a search for surface states (r²SCAN) run on Ti3SnO8 (space group P2) finished: calculated intrusion of empty surface bands into the bulk gap = 0.00 eV, calculated band gap narrowing due to occupied surface states = 0.31 eV, calculated portion of the bandgap spanned by surface states = 0.31 eV